Simulation summary

compound	space group	method	volume of the conventional unit cell (hexagonal axes) [Å³]	number of formula units Z
rhombohedral Ti₃HfC₃Si	R3m, #160	GGA-PBEsol	288.3	3